Calculated properties

formula & space group & theory & minimum of the magnetic-ion character at the VBM and at the CBM (DMFT, 0 if gapless or if the gap is set by a wide band) [%] \\
\hline
1T-vanadium(IV) selenide & No. 164 & PBEsol+DMFT at 600 K with a fixed double counting & 0.00 \\